Computed values

When Ru7C (space group R-3m) is calculated with r2SCAN, the conventional cell volume (hexagonal axes, 144 atoms) is 1845 Å³.
When SrZn2 (space group P6/mmm) is calculated with PET-OMAD-S (machine-learned potential), the conventional cell volume is 72.89 Å³, the number of atoms in the cell is 3 and the volume per atom is 24.30 Å³.
We ran r2SCAN on NaAg5F6 (space group C2/m) and found that its conventional cell volume (24 atoms) is 338.6 Å³ and its volume per atom is 14.11 Å³.
We ran HSE06 on Mg3IrAu2 (space group P4/mmm) and found that its conventional cell volume is 99.68 Å³ and its number of formula units Z is 1.
When Cu2Zn3S4 (space group Cm) is calculated with r2SCAN+rVV10, the conventional cell volume (Z = 16) is 2632 Å³.
When GaI (space group C2/m) is calculated with LDA, the conventional cell volume is 276.6 Å³, the number of formula units Z is 4 and the volume per atom is 34.58 Å³.
We ran vdW-DF3-opt1 on CoAl2 (space group Fm-3m) and found that its conventional cell volume (12 atoms) is 176.3 Å³.
We ran PET-OMAD-S (machine-learned potential) on VCuAl (space group P4/nmm) and found that its conventional cell volume (6 atoms) is 78.62 Å³.
When MgTiIrIn (space group F-43m) is calculated with SCAN+rVV10, the conventional cell volume (16 atoms) is 257.6 Å³.
We ran r2SCAN+rVV10 on BiW2O7 (space group I4/mmm) and found that its conventional cell volume is 240.4 Å³, its number of atoms in the cell is 20 and its volume per atom is 12.02 Å³.
When BaAu2BP (space group I4mm) is calculated with vdW-DF (remark: doubtful: it relaxed to a cell whose proportions differ from the given one's by over 8%), the conventional cell volume is 238.8 Å³ and the number of atoms in the cell is 10.
When 3R-YCuO2 is calculated with AM05, the conventional cell volume (hexagonal axes, Z = 3) is 182.9 Å³.